DFT results

Compound & Functional & Remark & Result \\
\hline
amorphous GeTeS (atomic ratio Ge:Te:S = 19:47:34) & r2SCAN+rVV10 & a learned potential made the glass & harmonic heat capacity (100 K) 0.196 J/(g K); harmonic heat capacity (150 K) 0.233 J/(g K); harmonic heat capacity (200 K) 0.254 J/(g K); harmonic heat capacity (250 K) 0.266 J/(g K); harmonic heat capacity (300 K) 0.274 J/(g K); harmonic heat capacity (400 K) 0.282 J/(g K) \\
amorphous Sc–Ti–Zr–La–O (10.5 at.% Sc, 9.8 at.% Ti, 9.1 at.% Zr, 6.9 at.% La and 63.8 at.% O) & r2SCAN+rVV10 & a learned potential made the glass & harmonic heat capacity (500 K) 0.598 J/(g K); harmonic heat capacity (600 K) 0.618 J/(g K) \\
amorphous Si63N27C10 at 2.537 g/cm³ & r2SCAN+rVV10 & a learned potential made the glass & harmonic heat capacity (100 K) 0.225 J/(g K); harmonic heat capacity (150 K) 0.391 J/(g K); harmonic heat capacity (200 K) 0.530 J/(g K); harmonic heat capacity (250 K) 0.641 J/(g K); harmonic heat capacity (300 K) 0.728 J/(g K); harmonic heat capacity (400 K) 0.847 J/(g K) \\
amorphous CoNb (atomic ratio Co:Nb = 86:14) & DFT-r2SCAN & a learned potential made the glass; some cells are partly ordered & harmonic heat capacity (500 K) 0.381 J/(g K); harmonic heat capacity (600 K) 0.384 J/(g K) \\
amorphous Hf–Nb–O (21.2 at.% Hf, 10.4 at.% Nb and 68.4 at.% O) & r2SCAN+rVV10 & a learned potential made the glass & harmonic heat capacity (500 K) 0.379 J/(g K); harmonic heat capacity (600 K) 0.392 J/(g K) \\
amorphous Si–Y–O–N (23.8 at.% Si, 15.2 at.% Y, 42.1 at.% O and 18.9 at.% N) & r2SCAN+rVV10 & a learned potential made the glass & harmonic heat capacity (500 K) 0.695 J/(g K); harmonic heat capacity (600 K) 0.733 J/(g K) \\
amorphous FeCoP (atomic ratio Fe:Co:P = 63:26:11) & DFT-r2SCAN & a learned potential made the glass & harmonic heat capacity (500 K) 0.448 J/(g K); harmonic heat capacity (600 K) 0.453 J/(g K) \\
amorphous Co59B30Ta11 & DFT-r2SCAN & a learned potential made the glass & harmonic heat capacity (100 K) 0.175 J/(g K); harmonic heat capacity (150 K) 0.251 J/(g K); harmonic heat capacity (200 K) 0.301 J/(g K); harmonic heat capacity (250 K) 0.334 J/(g K); harmonic heat capacity (300 K) 0.357 J/(g K); harmonic heat capacity (400 K) 0.385 J/(g K) \\
amorphous Al65Si19B16 oxynitride with 38% N & r2SCAN+rVV10 & a learned potential made the glass & harmonic heat capacity (100 K) 0.211 J/(g K); harmonic heat capacity (150 K) 0.379 J/(g K); harmonic heat capacity (200 K) 0.533 J/(g K); harmonic heat capacity (250 K) 0.664 J/(g K); harmonic heat capacity (300 K) 0.772 J/(g K); harmonic heat capacity (400 K) 0.929 J/(g K) \\
amorphous GeAsTe (atomic ratio Ge:As:Te = 33:17:50) & r2SCAN+rVV10 & a learned potential made the glass & harmonic heat capacity (100 K) 0.189 J/(g K); harmonic heat capacity (150 K) 0.217 J/(g K); harmonic heat capacity (200 K) 0.229 J/(g K); harmonic heat capacity (250 K) 0.236 J/(g K); harmonic heat capacity (300 K) 0.239 J/(g K); harmonic heat capacity (400 K) 0.243 J/(g K) \\
amorphous AsSbSe (atomic ratio As:Sb:Se = 43:18:39) & r2SCAN+rVV10 & a learned potential made the glass & harmonic heat capacity (100 K) 0.211 J/(g K); harmonic heat capacity (150 K) 0.249 J/(g K); harmonic heat capacity (200 K) 0.267 J/(g K); harmonic heat capacity (250 K) 0.276 J/(g K); harmonic heat capacity (300 K) 0.281 J/(g K); harmonic heat capacity (400 K) 0.286 J/(g K) \\
amorphous Zn$_{24.8}$Sn$_{11.1}$In$_{6.8}$O$_{57.3}$ & r2SCAN+rVV10 & a learned potential made the glass & harmonic heat capacity (500 K) 0.489 J/(g K); harmonic heat capacity (600 K) 0.503 J/(g K) \\
amorphous Zr–Hf–La–O–N (21 at.% Zr, 13.8 at.% Hf, 2.6 at.% La, 40.7 at.% O and 21.9 at.% N) & r2SCAN+rVV10 & a learned potential made the glass & harmonic heat capacity (100 K) 0.139 J/(g K); harmonic heat capacity (150 K) 0.209 J/(g K); harmonic heat capacity (200 K) 0.264 J/(g K); harmonic heat capacity (250 K) 0.304 J/(g K); harmonic heat capacity (300 K) 0.333 J/(g K); harmonic heat capacity (400 K) 0.371 J/(g K) \\
amorphous Hf65Ta25Zr10 oxide & r2SCAN+rVV10 & a learned potential made the glass & harmonic heat capacity (100 K) 0.120 J/(g K); harmonic heat capacity (150 K) 0.179 J/(g K); harmonic heat capacity (200 K) 0.225 J/(g K); harmonic heat capacity (250 K) 0.260 J/(g K); harmonic heat capacity (300 K) 0.286 J/(g K); harmonic heat capacity (400 K) 0.319 J/(g K) \\
amorphous Al–Ti–O (19.8 at.% Al, 16.8 at.% Ti and 63.4 at.% O) & r2SCAN+rVV10 & a learned potential made the glass & harmonic heat capacity (500 K) 0.903 J/(g K); harmonic heat capacity (600 K) 0.945 J/(g K) \\
amorphous GeSe (atomic ratio Ge:Se = 43:57) & r2SCAN+rVV10 & a learned potential made the glass & harmonic heat capacity (100 K) 0.228 J/(g K); harmonic heat capacity (150 K) 0.272 J/(g K); harmonic heat capacity (200 K) 0.293 J/(g K); harmonic heat capacity (250 K) 0.304 J/(g K); harmonic heat capacity (300 K) 0.311 J/(g K); harmonic heat capacity (400 K) 0.318 J/(g K) \\
amorphous Ge13Sb9Te78 & r2SCAN+rVV10 & a learned potential made the glass & harmonic heat capacity (100 K) 0.173 J/(g K); harmonic heat capacity (150 K) 0.190 J/(g K); harmonic heat capacity (200 K) 0.197 J/(g K); harmonic heat capacity (250 K) 0.201 J/(g K); harmonic heat capacity (300 K) 0.203 J/(g K); harmonic heat capacity (400 K) 0.205 J/(g K) \\
amorphous Si–Ca–P–Ti–O (25.1 at.% Si, 5.6 at.% Ca, 2.1 at.% P, 2.1 at.% Ti and 65.2 at.% O) & r2SCAN+rVV10 & a learned potential made the glass & harmonic heat capacity (500 K) 0.935 J/(g K); harmonic heat capacity (600 K) 0.991 J/(g K) \\
amorphous Hf$_{22.3}$Si$_{8.7}$Zr$_{2.3}$O$_{66.7}$ & r2SCAN+rVV10 & a learned potential made the glass & harmonic heat capacity (500 K) 0.391 J/(g K); harmonic heat capacity (600 K) 0.407 J/(g K) \\
amorphous Ge50Sb15Sn5Te30 & r2SCAN+rVV10 & a learned potential made the glass & harmonic heat capacity (100 K) 0.188 J/(g K); harmonic heat capacity (150 K) 0.218 J/(g K); harmonic heat capacity (200 K) 0.232 J/(g K); harmonic heat capacity (250 K) 0.239 J/(g K); harmonic heat capacity (300 K) 0.243 J/(g K); harmonic heat capacity (400 K) 0.247 J/(g K) \\
amorphous Y–Hf–Al–La–O (11 at.% Y, 10.6 at.% Hf, 9.5 at.% Al, 6.8 at.% La and 62.1 at.% O) & r2SCAN+rVV10 & a learned potential made the glass & harmonic heat capacity (100 K) 0.159 J/(g K); harmonic heat capacity (150 K) 0.237 J/(g K); harmonic heat capacity (200 K) 0.297 J/(g K); harmonic heat capacity (250 K) 0.342 J/(g K); harmonic heat capacity (300 K) 0.374 J/(g K); harmonic heat capacity (400 K) 0.416 J/(g K) \\
amorphous SiC:H (27 at.% Si, 57 at.% C and 16 at.% H, ρ = 2.452 g/cm³) & r2SCAN+rVV10 & a learned potential made the glass & harmonic heat capacity (500 K) 1.16 J/(g K); harmonic heat capacity (600 K) 1.27 J/(g K) \\
amorphous Ta55Ba19Ge15Si11 oxide & r2SCAN+rVV10 & a learned potential made the glass & harmonic heat capacity (100 K) 0.150 J/(g K); harmonic heat capacity (150 K) 0.213 J/(g K); harmonic heat capacity (200 K) 0.260 J/(g K); harmonic heat capacity (250 K) 0.297 J/(g K); harmonic heat capacity (300 K) 0.326 J/(g K); harmonic heat capacity (400 K) 0.365 J/(g K) \\
amorphous FeTaB (atomic ratio Fe:Ta:B = 66:10:24) & DFT-r2SCAN & a learned potential made the glass & harmonic heat capacity (100 K) 0.190 J/(g K); harmonic heat capacity (150 K) 0.267 J/(g K); harmonic heat capacity (200 K) 0.315 J/(g K); harmonic heat capacity (250 K) 0.346 J/(g K); harmonic heat capacity (300 K) 0.367 J/(g K); harmonic heat capacity (400 K) 0.393 J/(g K) \\